Calculated properties

Pt2GeSi (P4/mmm)
functional: DFT (PBE)
unit cell volume (4 atoms): 63.72 Å³

Pd (Fm-3m)
functional: DFT (PBE)
unit cell volume: 61.21 Å³
number of atoms in the cell: 4

CuSn₂O₃ (P2₁/m, no. 11)
functional: r2SCAN+rVV10
unit cell volume: 1013 Å³
number of atoms in the cell: 72

Li₂InGaTe₄ (I4̄, no. 82)
functional: r2SCAN meta-GGA
unit cell volume (16 atoms): 507.5 Å³

ZrFePt₂ (C2/m, no. 12)
functional: PET-OMat-S (machine-learned potential)
unit cell volume: 125.1 Å³
number of formula units Z: 2

W₄Si₃ (P4/nmm, no. 129)
functional: r2SCAN meta-GGA
unit cell volume (14 atoms): 200.3 Å³

YFeIn₅ (P4/mmm, no. 123)
functional: r2SCAN meta-GGA
remark: not the ground state
unit cell volume (7 atoms): 160.4 Å³

dirubidium tetrachlorochromate (Cmce, no. 64)
functional: r2SCAN+U+rVV10
unit cell volume (28 atoms): 801.6 Å³